Computed values

Q: What does r2SCAN meta-GGA give for LiNiZnGa (F-43m)?
A: The ⟨q_Bader⟩(Li) is 0.84 e, the ⟨q_Bader⟩(Ni) is -0.63 e, the ⟨q_Bader⟩(Zn) is -0.04 e and the ⟨q_Bader⟩(Ga) is -0.16 e.

Task: estimate the r2SCAN meta-GGA result for Na3AsF6 (P2_1/c).
Answer: ⟨q_Bader⟩(Na) 0.91 e, ⟨q_Bader⟩(As) 2.02 e and ⟨q_Bader⟩(F) -0.79 e